Computed values

Sr7Zr(BO3)6 [R-3], Cr on Zr's site; r2SCAN with HSE06 band edges; (+2/+1) thermodynamic transition level above the valence band edge: 0.25 eV; (+2/+1) thermodynamic transition level below the conduction band edge: 5.62 eV; (+1/0) thermodynamic transition level above the valence band edge: 0.90 eV; (+1/0) thermodynamic transition level below the conduction band edge: 4.97 eV; (0/-1) thermodynamic transition level above the valence band edge: 1.86 eV; (0/-1) thermodynamic transition level below the conduction band edge: 4.01 eV
Cs2RbTlCl4 [I4/mmm]; PET-OMAD-S (machine-learned potential); volume per atom: 37 Å3/atom
AgHgSc2Au4Si4 [Imm2]; rMS-RPBEl; theoretical Eg: 0.0 eV
MgLaAgPb2 [I-4m2]; HSE06; theoretical Eg: 0.0 eV
interface between ruthenium aluminide (110) and sodium chloride (001); r2SCAN+rVV10 (remark: this method failed a lab check: a work of adhesion's change between two substrates); work of separation: 0.44 J/m2; work of adhesion Wad (at most 2γ_metal): 0.44 J/m2; wetting angle: 147 °
NaBaCrF6 [P312]; r2SCAN+U; electron effective mass: 12.00 m0
B2 NdCd; r2SCAN; unscreened Drude plasma frequency ħω_p: 3.99 eV; energy of the lowest-lying plasmon: 8.72 eV; plasmonic figure of merit −ε′/ε″ at 633 nm: 0.11; solar absorptivity of the opaque material: 45 %; daylight transmission at 10 nm thickness: 29 %; mean imaginary dielectric constant ε₂ due to interband transitions at wavelengths of 800 to 2500 nm: 26
CrP4O12 [C2/c]; r2SCAN+U; E_f: -2.2 eV per atom
In2AlCrO6 [R3]; r2SCAN + spin-orbit coupling; chromium orbital moment m_orb for S ∥ c: -0.026 μB; mL(Cr) with spins along the a direction: -0.025 μB
lithium calcium germanate [I-42m]; r2SCAN (remark: signs depend on the cell's orientation); piezoelectric tensor component e14: -0.57 C m⁻²; piezoelectric tensor component e36: -1.67 C m⁻²
GeSeBr [C2/m]; r2SCAN+rVV10; electric field gradient Vzz at Br: 54.5 ×10²¹ V/m²; asymmetry parameter of the electric field gradient at Br: 0.06; magnitude of the Br quadrupole coupling constant: 407 MHz; highest ν_NQR(Br): 204 MHz
YAgTe2 [P3m1]; r2SCAN+rVV10; B/G: 3.89; longitudinal sound velocity: 3.33 km/s; transverse acoustic velocity: 1.46 km/s; Debye velocity: 1.65 km/s; θD: 155 K; κ_min: 0.35 W/mK
PdPt4S8 [R-3m]; r2SCAN; PDOS(EF) of palladium 4d orbitals per eV per atom of Pd: 0.36; PDOS(EF) of platinum 5d orbitals per eV per atom of Pt: 0.099; PDOS(EF) of sulfur 3p orbitals per eV per atom of S: 0.082
CuAlCl4 [P-42c], electrons; HSE06 + spin-orbit coupling; Seebeck coefficient (1e+18 cm⁻³ doping, 300 K): -380 uV/K; Seebeck coefficient (1e+19 cm⁻³ doping, 300 K): -191 uV/K; Seebeck coefficient (1e+20 cm⁻³ doping, 300 K): -57 uV/K
Zr3Zn [Pm-3m]; SG4; DOS near EF (about ±0.2 eV): 0.906 states/eV per atom; polarization-averaged intraband plasma energy: 3.741 eV; bulk resistivity × MFP, directional mean: 14.41 10⁻¹⁶ Ω m²
BaPtIn2 [Cmcm]; PBEsol; volume per atom: 26 Å3/atom
CaNi4Ge [Cmmm]; r2SCAN; hyperbolic bandwidth: 0.00 eV; mean imaginary dielectric constant ε₂ due to interband transitions at wavelengths of 800 to 2500 nm: 49
ZrMo2O5 [C2]; r2SCAN; volume per atom: 12 Å3/atom
rhombohedral yttrium oxyfluoride (0001)/silica(101) [P4_12_12] interface; r2SCAN+rVV10; smallest cross-interface atomic separation: 1.60 Å; interfacial dipole: -2.79 eV
Ba3CeRu2O9 [P63/mmc]; r2SCAN; occupation n_5p per Ba atom: 5.9; DOS-weighted average of E − E_VBM over occupied Ba 5p states: -12.60 eV; occupation n_5d per Ce atom: 1.6; DOS-weighted average of E − E_VBM over occupied Ce 5d states: -4.32 eV; occupation n_4f per Ce atom: 1.0; DOS-weighted average of E − E_VBM over occupied Ce 4f states: -2.78 eV
Ce2PmSmN4 [P2/m]; HSE06 (remark: 4f moments left out); max. abs. magnetic moment per Ce atom (within atomic spheres): 0.82 μB
(C4H6O4)(CH4N2S)2 [P-1]; r2SCAN+rVV10; E_f: -0.4 eV per atom
Mg2GaPN4 [Pmn2_1], Co-for-Mg substitution; r2SCAN with HSE06 band edges; (+1/0) thermodynamic transition level above the valence band edge: 1.20 eV; (+1/0) thermodynamic transition level below the conduction band edge: 2.85 eV; (0/-1) thermodynamic transition level above the valence band edge: 3.54 eV; (0/-1) thermodynamic transition level below the conduction band edge: 0.51 eV
terbium tantalate [C2/c], Ta self-interstitial, in the growth that favours it most; r2SCAN with HSE06 band edges (remark: further charges may be stable); charge-state +5 formation energy (EF at the VB maximum): -12.62 eV; charge-state +4 formation energy (EF at the VB maximum): -9.61 eV; charge-state +3 formation energy (EF at the VB maximum): -6.64 eV; charge-state +2 formation energy (EF at the VB maximum): -3.03 eV; charge-state 0 formation energy (EF at the VB maximum): 4.99 eV
Ti3SnB [Pm-3m]; r2SCAN; magnetization M: 0.0 μ_B/atom
ruthenium/amorphous alumina gate stack; r2SCAN (remark: a learned potential made the glass; this method failed a lab check: effective work function on HfO₂); metal gate effective work function: 4.544 eV
GdCuS2 [P21/c], at 300 K; r2SCAN; lattice contribution to the thermal conductivity: 1.9 W/mK; lattice thermal conductivity κ_pure of isotopically pure material: 1.9 W/mK; lattice thermal conductivity at a crystallite size of 100 nm: 1.3 W/mK; lattice thermal diffusivity: 0.93 mm²/s; CV/V: 2.04 MJ/(m³ K); specific-heat-weighted anharmonic phonon linewidth in percent of frequency: 4.3
La2CoIr4As3 [P-4m2]; r2SCAN; abs(m_spin) on Co (SOC): 2.09 μB; total spin mag. moment incl. SO coupling: 2.48 μB per formula unit
LaMg4Sn2 [P4_2/mnm]; r2SCAN; electric field gradient Vzz at La: 2.74 ×10²¹ V/m²; asymmetry parameter of the electric field gradient at La: 0.20; magnitude of the La quadrupole coupling constant: 13.7 MHz; highest ν_NQR(La): 2.92 MHz; electric field gradient Vzz at Mg: -0.32 ×10²¹ V/m²; asymmetry parameter of the electric field gradient at Mg: 0.30
cubic antiperovskite Mg3SbN, at 600 K; r2SCAN; phonon frequency below which 50% of the heat is carried: 86 cm⁻¹; phonon frequency below which 90% of the heat is carried: 286 cm⁻¹
In2SnS4 [Pnma]; r2SCAN; mean Bader basin volume V_Bader of In: 16.4 Å^3; mean Bader basin volume V_Bader of Sn: 23.4 Å^3; mean Bader basin volume V_Bader of S: 26.7 Å^3
cobalt pyrophosphate [C2/c]; r2SCAN+U; m*h,b: 4.8 m0; hole effective mass at 2° from the normal to the bc plane: 6.8 m0; mh at 2° to [001]: 11 m0